Calculated properties

With rVV10, we obtain for I8BrCl3 (space group P1) (-2.25% (100) biaxial strain, out-of-plane dimension fixed) a lowest Γ-point phonon frequency excluding acoustic modes (imaginary reported as negative) of 18.79 cm^-1.